First-principles data

Within PBEsol, Ca2TiMnO6 (P4/mmm) (remark: not the ground state) is found to have a total magnetic moment per formula unit of 3.00 μB.
Cu1 Ni1 Zr2 (P2_1/m) was studied in r2SCAN, where its total magnetic moment per formula unit equals 0.00 μB.
Np3 O12 Rb4 Sr1 (Im-3m) was studied in r2SCAN, where its total magnetic moment per formula unit equals 0.00 μB.
Within PBEsol, C15 Ca2 Th2 Y8 (P2/m) is found to have a total magnetic moment per formula unit of 0.00 μB.